First-principles data

Formula & Symmetry & Case & Method & Remark & Energy of formation [eV per atom] \\
\hline
YVO4 & #141 & - & HSE06 & - & -3.15 \\
LiZr3In4 & P4/mmm & - & PBEsol & - & -0.38 \\
Ti2SSeTe2 & #156 & - & r2SCAN+rVV10 & - & -1.15 \\
NbMo2O8 & #8 & - & r2SCAN+rVV10 & - & -2.35 \\
NbWCN & #31 & - & LDA & doubtful: it includes the strain energy of another functional's geometry & -0.82 \\
LaYPtZn & #38 & - & optPBE-vdW & - & -0.79 \\
AgCoS2 & #166 & - & r²SCAN & - & -0.40 \\
Ni7GaSb2As2 & #139 & - & r²SCAN & - & -0.24 \\
MnCoN2 & P-4m2 & 1 + 1 superlattice & HSE06 & doubtful: it includes the strain energy of another functional's geometry & 0.46 \\
Cs3SrCr2Cl9 & #5 & - & r2SCAN+U+rVV10 & - & -2.06 \\
Ti3Rh4Al8 & #225 & - & r²SCAN & - & -0.84 \\
MgPb2S3 & #71 & - & LDA & doubtful: it includes the strain energy of another functional's geometry & -0.87 \\